Computed values

[DFT (r2SCAN)] MnFe5Al6 (Cmmm): shear modulus = 68.4 GPa, Young's modulus = 175 GPa, Poisson ratio = 0.28, density = 5.30 g/cm³, hydrostatic bulk modulus = 133 GPa, universal anisotropy index = 4.0
[DFT (r2SCAN)] silver metaborate (AgBO2) (#9): shear modulus = 11 GPa, Young's modulus = 29 GPa
[DFT (r2SCAN)] Ga2AuNiSr (#129): shear modulus = 23.6 GPa, Young's modulus = 64.4 GPa, Poisson ratio = 0.37, density = 8.19 g/cm³, hydrostatic bulk modulus = 79.6 GPa
[DFT (r2SCAN)] Sc4Ba3O9 (#148): shear modulus = 67.2 GPa, Young's modulus = 172 GPa, Poisson ratio = 0.28, density = 5.30 g/cm³, hydrostatic bulk modulus = 132 GPa, universal anisotropy index = 0.76
[DFT (r2SCAN)] KNaLaTaO5 (P4/nmm): shear modulus = 38.6 GPa, Young's modulus = 99.7 GPa, Poisson ratio = 0.29, density = 5.51 g/cm³, hydrostatic bulk modulus = 78.2 GPa, universal anisotropy index = 0.62
[DFT (r2SCAN)] Cu4Y3As4O2 (#139): shear modulus = 39.3 GPa, Young's modulus = 104 GPa, Poisson ratio = 0.32, density = 6.58 g/cm³, hydrostatic bulk modulus = 93.0 GPa, universal anisotropy index = 0.28
[DFT (r2SCAN)] InNiSb (#216): shear modulus = 37.7 GPa, Young's modulus = 99.7 GPa, Poisson ratio = 0.32, density = 8.15 g/cm³, hydrostatic bulk modulus = 93.8 GPa, universal anisotropy index = 0.12
[DFT (r2SCAN)] Sr3Sc2O6 (I4/mmm): shear modulus = 55 GPa, Young's modulus = 141 GPa
[DFT (r2SCAN)] ZrHfSi (#189): shear modulus = 87.9 GPa, Young's modulus = 218 GPa, Poisson ratio = 0.24, density = 8.53 g/cm³, hydrostatic bulk modulus = 139 GPa, universal anisotropy index = 0.19
[DFT (r2SCAN)] MnPS (Pmn21): shear modulus = 40.2 GPa, Young's modulus = 99.0 GPa, Poisson ratio = 0.23, density = 3.75 g/cm³, hydrostatic bulk modulus = 60.2 GPa, universal anisotropy index = 0.28
[r2SCAN+U] SrMn3(PO4)3 (Imma): shear modulus = 49.8 GPa, Young's modulus = 129 GPa, Poisson ratio = 0.30, density = 3.75 g/cm³, hydrostatic bulk modulus = 106 GPa, universal anisotropy index = 0.15
[DFT (r2SCAN)] CaPtSn (F-43m): shear modulus = 22 GPa, Young's modulus = 61 GPa